formula & space group & theory & result \\
\hline
Br6 Fe1 Pb1 Tl2 & P1̄ & r2SCAN+U+rVV10 & hole mass (at 27° from the normal to the ac plane) 1.6 m_e; hole mass (at 6° from a) 3.0 m_e; hole mass (at 8° from the normal to the ab plane) 10 m_e \\
O4 Sr1 Tb2 & Pnma & r²SCAN & hole mass (along c) 2.9 m_e; hole mass (along a) 3.1 m_e; hole mass (along b) 3.9 m_e \\
Mg1 Mn2 O8 & P3̄m1 & r2SCAN+rVV10 & hole mass (in the ab plane) 3.2 m_e; hole mass (along c) 3.8 m_e \\
Li2 Rb2 S4 Th1 & C2/m & r2SCAN+rVV10 & hole mass (along a) 1.3 m_e; hole mass (along b) 3.3 m_e; hole mass (normal to the ab plane) 34 m_e \\
Bi1 O4 Rb2 Tl1 & I4̄ & r²SCAN & hole mass (in the ab plane) 1.6 m_e; hole mass (along c) 0.74 m_e \\
Ir1 O6 Sn1 Sr2 & P2₁/c & r²SCAN & hole mass (along c) 2.2 m_e; hole mass (along b) 2.8 m_e; hole mass (normal to the bc plane) 39 m_e \\
Ba7Sn(BO3)6 & R-3 & r²SCAN & hole mass (in the ab plane) 14 m_e; hole mass (along c) 18 m_e \\
C₁₈H₁₀Cl₂N₂O₂ & P1̄ & r2SCAN+rVV10 & hole mass (at 20° from the normal to the ac plane) 1.7 m_e; hole mass (at 12° from a) 3.2 m_e; hole mass (at 6° from the normal to the ab plane) 8.1 m_e \\
Cl5 Cs2 O1 Re1 & I4mm & r2SCAN+rVV10 & hole mass (in the ab plane) 2.0 m_e \\
Br6 Cs1 In2 La1 & R3 & r2SCAN+rVV10 & hole mass (in the ab plane) 2.2 m_e; hole mass (along c) 8.5 m_e \\
N3 Sc1 W1 & P2₁/m & r²SCAN & hole mass (at 3° from a) 1.1 m_e; hole mass (along b) 4.3 m_e; hole mass (at 3° from the normal to the ab plane) 7.0 m_e \\
Mo2 Na1 O8 Yb1 & I4̄ & r²SCAN & hole mass (in the ab plane) 2.5 m_e; hole mass (along c) 13 m_e \\
C12H12Ag2N8Zn & P-421c & r2SCAN+rVV10 & hole mass (in the ab plane) 33 m_e; hole mass (along c) 0.47 m_e \\
H3 K1 Li2 O3 & P2₁/m & r2SCAN+rVV10 & hole mass (at 21° from the normal to the bc plane) 3.9 m_e; hole mass (at 21° from c) 7.6 m_e; hole mass (along b) 8.6 m_e \\
K3Y2ScO6 & C2/m & r²SCAN & hole mass (along a) 1.7 m_e; hole mass (along b) 1.8 m_e; hole mass (normal to the ab plane) 7.2 m_e \\
F8 Fr3 W1 & I4̄2m & r2SCAN+U & hole mass (in the ab plane) 16 m_e \\
S2 Sn1 & Ibam & r2SCAN+rVV10 & hole mass (along b) 0.98 m_e; hole mass (along a) 1.3 m_e; hole mass (along c) 1.7 m_e \\
Cd1 Cl4 K2 & Pbam & r2SCAN+rVV10 & hole mass (along b) 1.8 m_e; hole mass (along a) 4.6 m_e; hole mass (along c) 5.2 m_e \\
C₁₀H₈N₂O₆V₂Zn & P1̄ & r2SCAN+rVV10 & hole mass (at 2° from b) 2.1 m_e; hole mass (at 2° from the normal to the bc plane) 32 m_e \\
Cl6 Na2 Rb1 V1 & R3 & r2SCAN+U+rVV10 & hole mass (in the ab plane) 9.4 m_e; hole mass (along c) 41 m_e \\
Ge2 K6 O7 & P2₁/c & r²SCAN & hole mass (along b) 14 m_e; hole mass (at 2° from c) 14 m_e \\
Co19 O32 Zn5 & R3m & r2SCAN+U & hole mass (in the ab plane) 19 m_e \\
Ca1 Cu1 Sc1 Se1 Te2 & Cmcm & r²SCAN & hole mass (along a) 0.29 m_e; hole mass (along b) 0.66 m_e; hole mass (along c) 0.92 m_e \\
O1 Y1 & Pmmn & r²SCAN & hole mass (along c) 0.68 m_e; hole mass (along a) 5.1 m_e; hole mass (along b) 11 m_e \\